VCa6N5 (P6_3/mcm); r2SCAN; rms displacement of Ca along c at 298 K: 0.103 Å; rms displacement of Ca perpendicular to c at 298 K: 0.099 Å; rms displacement of V along c at 298 K: 0.092 Å; rms displacement of V perpendicular to c at 298 K: 0.067 Å; rms displacement of N along c at 298 K: 0.125 Å; rms displacement of N perpendicular to c at 298 K: 0.090 Å
LiMgPdPb (F-43m); MACE-MPA-0 (machine-learned potential); min. optical phonon freq. at Γ (imag. as negative): 100.5 1/cm
Ga2TeS2 (Cc), antisite Te on the Ga sublattice, site at 0 0.07 0, multiplicity 4, Wyckoff letter a; DD-RSH-CAM; E(0/−) - E_VBM: 1.43 eV; E_CBM - E(0/−): 1.47 eV; E(−/2−) - E_VBM: 2.28 eV; E_CBM - E(−/2−): 0.62 eV; E(2−/3−) - E_VBM: 2.65 eV; E_CBM - E(2−/3−): 0.25 eV
HfZnGa6 (P4/mmm); r2SCAN; Re εr at 633 nm wavelength: -28; ε2 at 633 nm: 43
GaRh3Ca2Si4 (P-4m2); r2SCAN; Si 3p orbital occupancy per atom: 2.9; silicon 3p band centre (filled states only, Fermi level at zero): -3.61 eV
RhSrO3 (Cmcm); HSE06; calculated energy gap for one spin direction: 3.09 eV
Au6PtHf2 (C2/m); r2SCAN; asymmetry parameter η of the Hf EFG tensor: 0.42
Ni4MgCa(110) (F-43m); r2SCAN; E_surf: 1.52 J/m²
Sn2PdRhSr (I-4m2); r2SCAN; calculated energy band gap: 0.00 eV
AuSr2N (R-3m); r2SCAN; per-axis rms displacement of Sr atoms from equilibrium at 298 K: 0.113 Å; per-axis rms displacement of Au atoms from equilibrium at 298 K: 0.230 Å; per-axis rms displacement of N atoms from equilibrium at 298 K: 0.111 Å
PdIrTa2 (P4/mmm); r2SCAN; asymmetry parameter η of the Ta EFG tensor: 0.00; electric field gradient Vzz at Pd: -4.09 ×10²¹ V/m²; asymmetry parameter η of the Pd EFG tensor: 0.00
InAuHfMg (P4mm); r2SCAN; Hf 5d contribution to N(EF) in states per eV per Hf atom: 1.05; Au 5d contribution to N(EF) in states per eV per Au atom: 0.11; In 5s contribution to N(EF) in states per eV per In atom: 0.091; In 5p contribution to N(EF) in states per eV per In atom: 0.25
CdSbS2Br (C2/m); r2SCAN; absolute value of the nuclear quadrupole coupling constant of bromine: 118 MHz; maximum bromine nuclear quadrupole resonance (NQR) frequency: 59.2 MHz
AlGa2ZnIr2Ti3 (Amm2); HSE06; average DOS within approximately ±0.2 eV of the Fermi level: 0.576 states/eV per atom
GdNaBr4 (P-1); r2SCAN+rVV10; Weiss constant θ: 0.37 K
Cu2ZnSnS4 (P-42m), -3.6% biaxial strain in the (001) plane; HSE06; calculated minimum vertical band gap: 1.244 eV; strain energy: 15.47 meV atom⁻¹; half-trace of the in-plane stress tensor (compression negative): -3.501 GPa